DFT results

r2SCAN+rVV10 with HSE06 band edges run on rhombohedral Al2O3 (0001) with a hexagonal MoS2 (0001) overlayer finished: VBO (MoS2 − Al2O3) = 1.37 eV, CBO (MoS2 − Al2O3) = -5.38 eV
r2SCAN+rVV10 with HSE06 band edges run on R3c ZnSnO3(11-20) on P42/mnm NiF2(100) finished: VBO (ZnSnO3 − NiF2) = -0.0190 eV, CBO (ZnSnO3 − NiF2) = -2.86 eV
r2SCAN+rVV10 with HSE06 band edges run on I41/amd TiO2(101) on R-3m RbErO2(10-14) (remark: 4f levels left out) finished: VBO (TiO2 − RbErO2) = -1.56 eV, CBO (TiO2 − RbErO2) = -3.06 eV
r2SCAN+rVV10 with HSE06 band edges run on cubic BaSnO3 (100) with a tetragonal MgH2 (100) overlayer finished: VBO (MgH2 − BaSnO3) = 0.582 eV, CBO (MgH2 − BaSnO3) = 2.88 eV
r2SCAN+rVV10 with HSE06 band edges run on orthorhombic Ca2SnO4 (111) with a tetragonal GeO2 (101) overlayer finished: VBO (GeO2 − Ca2SnO4) = -0.145 eV, CBO (GeO2 − Ca2SnO4) = -0.870 eV
r2SCAN+rVV10 with HSE06 band edges run on orthorhombic InS (010) with a rhombohedral NaInS2 (10-11) overlayer finished: VBO (NaInS2 − InS) = -0.651 eV, CBO (NaInS2 − InS) = 0.266 eV
r2SCAN+rVV10 with HSE06 band edges run on monoclinic SrSiO3 (10-1) with a trigonal HfS2 (0001) overlayer finished: VBO (HfS2 − SrSiO3) = 2.41 eV, CBO (HfS2 − SrSiO3) = -2.20 eV
r2SCAN+rVV10 run on cubic AlAs (110) with a cubic Ge (110) overlayer finished: VBO (Ge − AlAs) = 1.18 eV [experimental value: the interface of Ge with AlAs: valence band offset = 0.95 eV (in size, photoemission)]
r2SCAN+rVV10 with HSE06 band edges run on rocksaline MgMoN2 (0001) with an orthorhombic SrCO3 (001) overlayer finished: VBO (SrCO3 − MgMoN2) = -5.85 eV, CBO (SrCO3 − MgMoN2) = -0.727 eV
r2SCAN+rVV10 with HSE06 band edges run on cubic AlAs (110) with an orthorhombic Sr3P4 (110) overlayer finished: VBO (Sr3P4 − AlAs) = 0.54 eV, CBO (Sr3P4 − AlAs) = 0.06 eV
r2SCAN+rVV10 with HSE06 band edges run on P4/nmm SmSF(001) on P63/mmc MoSe2(0001) (remark: 4f levels left out) finished: VBO (SmSF − MoSe2) = -1.63 eV, CBO (SmSF − MoSe2) = -0.994 eV
r2SCAN+rVV10 with HSE06 band edges run on P-3m1 Rb2PtC2(10-10) on P-3m1 ZrS2(0001) finished: VBO (Rb2PtC2 − ZrS2) = 1.43 eV, CBO (Rb2PtC2 − ZrS2) = 1.25 eV
HSE run on cubic Si (110) with a cubic Ge (110) overlayer, fit 3 finished: VBO (Ge − Si) = 0.81 eV [experimental value: the interface of Si with Ge: valence band offset = 0.4 eV (in size, polycrystalline Ge film on n-type and p-type Si)]
r2SCAN+rVV10 with HSE06 band edges run on cubic Rb2PtCl6 (100) with a ferroelectric orthorhombic ZrO2 (100) overlayer finished: VBO (ZrO2 − Rb2PtCl6) = -0.391 eV, CBO (ZrO2 − Rb2PtCl6) = 2.10 eV
r2SCAN+rVV10 with HSE06 band edges run on monoclinic As2Te3 (100) with a hexagonal CdS (10-10) overlayer finished: VBO (CdS − As2Te3) = -1.19 eV, CBO (CdS − As2Te3) = 0.34 eV
r2SCAN+rVV10 with HSE06 band edges run on monoclinic ZrO2 (110) with an orthorhombic FeP2 (010) overlayer finished: VBO (FeP2 − ZrO2) = 2.77 eV, CBO (FeP2 − ZrO2) = -0.82 eV
r2SCAN+rVV10 with HSE06 band edges run on orthorhombic Si2CN4 (100) with a tetragonal Cu2CdSiTe4 (110) overlayer finished: VBO (Cu2CdSiTe4 − Si2CN4) = 2.13 eV, CBO (Cu2CdSiTe4 − Si2CN4) = -2.50 eV
r2SCAN+rVV10 with HSE06 band edges run on rhombohedral ZnSnF6 (01-12) with a hexagonal ZnO (11-20) overlayer finished: VBO (ZnO − ZnSnF6) = 2.21 eV, CBO (ZnO − ZnSnF6) = -1.59 eV
r2SCAN+rVV10 with HSE06 band edges run on zinc-blende AlSb (110) with a tetragonal Ba3SiO5 (112) overlayer finished: VBO (Ba3SiO5 − AlSb) = -0.53 eV, CBO (Ba3SiO5 − AlSb) = 2.85 eV
r2SCAN+rVV10 with HSE06 band edges run on zircon-type GdVO4 (100) with a zircon-type YVO4 (100) overlayer (remark: 4f levels left out) finished: VBO (YVO4 − GdVO4) = 0.0175 eV, CBO (YVO4 − GdVO4) = 0.0119 eV
r2SCAN+rVV10 with HSE06 band edges run on cubic Ag2O (110) with a cubic SiGe (110) overlayer finished: VBO (SiGe − Ag2O) = 0.78 eV, CBO (SiGe − Ag2O) = 0.76 eV
r2SCAN+rVV10 with HSE06 band edges run on P4/nmm ThOTe(001) on P21/m HfSe3(001) finished: VBO (ThOTe − HfSe3) = 0.288 eV, CBO (ThOTe − HfSe3) = 0.00306 eV
r2SCAN+rVV10 with HSE06 band edges run on tetragonal Ga2AsP (001) [zincblende (100)] with a tetragonal ZnSiAs2 (100) overlayer, fit 4 (remark: not checked against measurements) finished: VBO (ZnSiAs2 − Ga2AsP) = 0.05 eV, CBO (ZnSiAs2 − Ga2AsP) = -0.01 eV
r2SCAN+rVV10 with HSE06 band edges run on trigonal Ge2Sb2Te5 (0001) with a monoclinic V2O5 (001) overlayer finished: VBO (V2O5 − Ge2Sb2Te5) = -2.55 eV, CBO (V2O5 − Ge2Sb2Te5) = -0.05 eV